Simulation summary

Compound; Symmetry; Functional; Result
InAl3AsSb3; Pm; r2SCAN+D3(BJ); "conventional cell volume 229.2 Å³; number of formula units Z 1; volume per atom 28.64 Å³"
La2Th2S7; Imm2; r2SCAN; conventional cell volume (22 atoms) 527.3 Å³
monoclinic GaTe; C2/m; r2SCAN+rVV10; "conventional cell volume 728.9 Å³; number of atoms in the cell 24"
InTa3; P4/mmm; r2SCAN+SOC; conventional cell volume (4 atoms) 74.76 Å³
Ta3Te4; P6_3/m; MACE-MPA-0 (machine-learned potential); "conventional cell volume (Z = 2) 361.6 Å³; volume per atom 25.83 Å³"
AsW; P6_3mc; r2SCAN; "conventional cell volume 69.42 Å³; number of atoms in the cell 4"
Mg4Ti5; I4/mmm; MACE-MPA-0 (machine-learned potential); "conventional cell volume 344.4 Å³; number of formula units Z 2"
SbSeY; I4/mmm; SevenNet-0 (machine-learned potential); conventional cell volume (Z = 4) 311.8 Å³